First-principles data

Task: estimate the r²SCAN + SOC result for Sr2Ti7O16 (space group R-3).
Answer: valence spin splitting 0.00 meV, valence spin splitting coefficient α 0.00 eV Å, conduction spin splitting 0.00 meV and conduction spin splitting coefficient α 0.00 eV Å

Q: What does r2SCAN meta-GGA give for CaMg2As2 (space group P-3m1) (at T = 300 K)?
A: The median free path (heat carriers) is 26 nm, the median speed (heat carriers) is 2.9 km/s and the median lifetime (heat carriers) is 9.5 ps.

Q: What does r2SCAN meta-GGA give for a (100)-oriented surface of ScPtSi (space group Pnma) (half a layer of Sc termination above PtSi)?
A: The surface energy is 1.77 J/m².

Task: estimate the r2SCAN meta-GGA result for a neutral Pd vacancy defect (Vac_Pd) in TbPd2Ge2 (space group I4/mmm) (Pd-rich conditions).
Answer: unrelaxed formation energy 1.52 eV and change of net moment without 4f moments 0.0 μB